DFT results

crystal  symmetry  case  functional  result
Cd2Cu2Ba2S5  C2/m, No. 12  (001)-oriented surface, terminated by half a layer of S, with S and Ba beneath, from the bulk band edges  r2SCAN  CBM depth below vacuum 3.99 eV
BaSi4O9  C2/m, No. 12  -  r2SCAN  ρ 3.21 g/cm3; decomposition energy ΔEd (compound minus competing phases) 16 meV atom⁻¹; atomisation energy per atom 6.40 eV/atom
K2NiZr2F12·6H2O  P21/c, No. 14  -  HSE06  maximum magnitude of the atomic-sphere moment μ(Ni) 1.75 Bohr magnetons
Hf2ZrC3  C2/m  neutral Zr vacancy, 24-atom cell, from the pure elements  SevenNet-l3i5 (machine-learned potential)  formation energy E_f 7.99 eV